First-principles data

[r2SCAN] tetragonal InSc2YC (P4/mmm, no. 123): N_4d(EF) of Y in states/(eV·Y atom) = 0.098, N_3d(EF) of Sc in states/(eV·Sc atom) = 0.14, N_5s(EF) of In in states/(eV·In atom) = 0.001, N_5p(EF) of In in states/(eV·In atom) = 0.033, N_2p(EF) of C in states/(eV·C atom) = 0.004
[HSE06] tetragonal NiTl2F6 (P4_2/mmc, no. 131): maximum local magnetic moment = 1.76 μB, saturation magnetic polarisation Js = 0.00 T, magnetic energy difference ΔE = E_other − EFM (lowest-energy other order) = -9 meV per magnetic atom
[r2SCAN+rVV10] SnClF (Pnma): K/μ = 1.76, longitudinal sound velocity = 2.89 km/s, transverse acoustic velocity = 1.64 km/s, average sound velocity = 1.82 km/s, Debye temperature (ΘD) = 194 K, minimum phonon thermal conductivity = 0.44 W/mK
[r2SCAN+U] triclinic Fe8Y23SbO48 (P1, no. 1): theoretical energy gap including spin-orbit interaction = 1.95 eV
[r2SCAN+U] GaCrSnO6 (P42nm), at 600 K: cubic-to-harmonic force ratio in percent at classical thermal displacements = 22, four-phonon percentage of the total scattering rate of heat-carrying phonons = 12, off-diagonal contribution to lattice thermal conductivity in percent = 27
[the study of adsorption in BEEF-vdW (on RPBE's structures)] rhombohedral TaHfC2 (R-3m, no. 166), (10-14) facet, slab: large: BEEF-vdW ensemble uncertainty in the H adsorption energy = 0.11 eV
[r2SCAN] rhombohedral ZnPd8Ca3 (R3m, no. 160): R(450 nm) = 54 %, R(550 nm) = 56 %, R(633 nm) = 59 %, R(650 nm) = 61 %
[HISS] Ni2PtCo3, slab cut parallel to the (100) plane, film thickness ~11 Å, plane indexed on the ordered lattice, Pd replacing the outermost Ni atoms (remark: doubtful: the k-mesh, or the interpolation on it, may be too coarse): work function = 4.26 eV
[r2SCAN] Hf2CuZn (Fm-3m): elastic shear modulus = 45.5 GPa, Young's modulus = 122 GPa, Poisson's ratio = 0.34, ρ_calc = 11.7 g/cm3, bulk modulus −V(∂P/∂V) = 130 GPa, universal elastic anisotropy index = 1.2
[r2SCAN] Mg3HfRh4 (R-3m): colour parameter L* = 77, CIELAB a* = 4, b* = 3, CIE 1976 a,b chroma = 5
[PBEsol+DMFT] orthorhombic Ru3FeDy2Si4 (C222, no. 21): maximum dynamically screened moment of a d shell in the paramagnetic state = 0.349 μB, max. instantaneous d moment = 1.726 μB, effective mass enhancement = 1.199
[r2SCAN+rVV10] monoclinic MgYKS3 (P2_1/m, no. 11): me*[010] = 0.36 m_e, electron effective mass along a = 0.70 m_e, me* (⊥ ab) = 6.2 m_e